Simulation summary

Calculations on Hf2VAu (P4/nmm) with r2SCAN yield a ρ<sub>calc</sub> of 13.48 g/cm^3, an E<sub>compound</sub> − E<sub>competing</sub> phases of 22 meV atom⁻¹, a cohesive energy per atom of 5.53 eV atom⁻¹ and a density of states at the Fermi energy of 0.51 per eV per atom. Calculations on CI<sub>2</sub>Se<sub>4</sub> (Pna2<sub>1</sub>) with HSE06+D3 yield a ρ<sub>calc</sub> of 4.326 g/cm^3, a mean nearest-neighbour distance of 2.178 angstrom, an a of 22.33 angstrom, a b-axis length of 4.545 angstrom, a c-axis length of 8.800 angstrom and an average first-shell bond length around the I site of 2.756 angstrom. With r2SCAN, we obtain for Fe<sub>2</sub>NS<sub>3</sub> (Cc) a ρ<sub>calc</sub> of 5.181 g/cm^3, a mean nearest-neighbour distance of 1.973 angstrom, an a of 6.324 angstrom, a b-axis length of 10.47 angstrom, a c-axis length of 5.314 angstrom and an angle β between the conventional lattice vectors a and c of 126.1 degrees. Calculations on LiSr2Ge6 (Amm2) with r2SCAN yield a ρ<sub>calc</sub> of 5.08 g/cm^3, an E<sub>compound</sub> − E<sub>competing</sub> phases of 174 meV atom⁻¹, a cohesive energy per atom of 3.45 eV atom⁻¹ and a density of states at the Fermi energy of 0.36 per eV per atom. Calculations on CaLu<sub>2</sub>O<sub>4</sub> (Pnma) with r2SCAN yield a ρ<sub>calc</sub> of 8.15 g/cm^3, an E<sub>compound</sub> − E<sub>competing</sub> phases of 35 meV atom⁻¹ and a cohesive energy per atom of 6.76 eV atom⁻¹. In the lab, CaLu2O4 (Pnma) shows a density of 8.09 g/cm³ (CaFe2O4 type, single crystal, X-ray diffraction). With r2SCAN+D4, we obtain for ordered W<sub>0.75</sub>Mo<sub>0.25</sub>S<sub>2</sub> (P-6m2) a ρ<sub>calc</sub> of 6.87 g/cm^3 and an E<sub>compound</sub> − E<sub>competing</sub> phases of 0 meV atom⁻¹. Calculations on amorphous molybdenum-tungsten-boron-nitrogen (37 at.% Mo, 13 at.% W, 40 at.% B and 10 at.% N) with r2SCAN (remark: a learned potential made the glass) yield a density d of 9.69 g/cm^3. With r2SCAN, we obtain for NiRuSbTe<sub>3</sub> (P2<sub>1</sub>) a ρ<sub>calc</sub> of 8.29 g/cm^3, an E<sub>compound</sub> − E<sub>competing</sub> phases of 88 meV atom⁻¹, a cohesive energy per atom of 3.62 eV atom⁻¹ and a density of states at the Fermi energy of 0.23 per eV per atom. With r2SCAN+U, we obtain for F<sub>4</sub>FeSb (C2/m) a ρ<sub>calc</sub> of 4.14 g/cm^3. Calculations on Ba<sub>2</sub>Cu<sub>2</sub>O<sub>6</sub>Rh (R-3m) with r2SCAN yield a ρ<sub>calc</sub> of 6.41 g/cm^3. With r2SCAN+rVV10, we obtain for AgAs<sub>2</sub>In<sub>3</sub>Se<sub>2</sub> (P-4m2) a ρ<sub>calc</sub> of 5.66 g/cm^3, an E<sub>compound</sub> − E<sub>competing</sub> phases of 11 meV atom⁻¹ and a cohesive energy per atom of 3.25 eV atom⁻¹. With r2SCAN+rVV10, we obtain for amorphous La<sub>22.6</sub>Hf<sub>14.5</sub>O<sub>62.9</sub> (remark: a learned potential made the glass) a density d of 7.34 g/cm^3. With r2SCAN+rVV10, we obtain for amorphous Zr59Si41 oxide (remark: a learned potential made the glass) a density d of 4.08 g/cm^3. Calculations on MnTi<sub>3</sub> (Immm) with r2SCAN yield a ρ<sub>calc</sub> of 5.44 g/cm^3, an E<sub>compound</sub> − E<sub>competing</sub> phases of 2 meV atom⁻¹, a cohesive energy per atom of 4.38 eV atom⁻¹ and a density of states at the Fermi energy of 0.66 per eV per atom. Calculations on KLa<sub>7</sub>Pt<sub>2</sub>Rh<sub>2</sub>Te<sub>6</sub> (P-3m1) with r2SCAN+D4 yield a ρ<sub>calc</sub> of 7.12 g/cm^3, an E<sub>compound</sub> − E<sub>competing</sub> phases of 47 meV atom⁻¹ and a density of states at the Fermi energy of 0.50 per eV per atom. With r2SCAN, we obtain for Y3Co2Zn4 (P-6) a ρ<sub>calc</sub> of 6.562 g/cm^3, a mean nearest-neighbour distance of 2.666 angstrom, an a of 6.981 angstrom, a c-axis length of 3.874 angstrom and an average first-shell bond length around the Zn site of 2.753 angstrom.